[r²SCAN] UAl in Pmma: mean screening shift of Al 2p3/2 = 0.12 eV